We ran r²SCAN on W₂HfN (space group P4/nmm, #129) and found that its conventional cell volume (8 atoms) is 111.1 Å³.
When Bi₂InTlF₈ (space group Cm, #8) is calculated with PBE, the conventional cell volume is 536.5 Å³ and the number of formula units Z is 2.
We ran GFN1-xTB (tight binding) on In₄N₃As (space group Pm, #6) and found that its unit cell volume (Z = 1) is 154.0 Å³ and its volume per atom is 19.25 Å³.
When Ru₄BiY₃O₁₄ (space group R3̄m, #166) is calculated with r²SCAN, the conventional cell volume (hexagonal axes) is 795.3 Å³, the number of atoms in the cell is 66 and the volume per atom is 12.05 Å³.
When In₃AgAs₂Te₂ (space group P4̄m2, #115) is calculated with PBEsol, the cell volume V (8 atoms) is 244.4 Å³.
We ran PBEsol on Cu₅Au₃Sb₈ (space group P3̄m1, #164) and found that its volume of the unit cell (Z = 1) is 327.1 Å³.
We ran PET-OMAD-S (machine-learned potential) on 2H-SiC and found that its volume of the conventional unit cell is 41.42 Å³ and its number of formula units Z is 2.
We ran SevenNet-0 (machine-learned potential) on RuNbSr₂O₆ (space group I4/m, #87) and found that its conventional cell volume (Z = 2) is 260.0 Å³.
We ran HSEsol on FeSb₂ (space group I4/mcm, #140) and found that its unit cell volume is 243.6 Å³, its number of formula units Z is 4 and its volume per atom is 20.30 Å³.
When rock-salt HfN (space group Fm-3m) is calculated with RPBE, the unit-cell volume (Z = 4) is 95.72 Å³ and the volume per atom is 11.96 Å³.
We ran r2SCAN+U+rVV10 on Fe₂NaRbBr₈ (space group C2/m, #12) and found that its unit-cell volume is 821.3 Å³ and its number of formula units Z is 2.
When L12 Ir₃Ta is calculated with r²SCAN, the cell volume V (4 atoms) is 59.54 Å³.